{"formula": "Cr2Si2O7", "sg": "C2/m, No. 12", "xc": "r2SCAN+U", "nearest neighbours (Si–O) [Å]": 1.58, "nearest neighbours (Cr–O) [Å]": 1.99}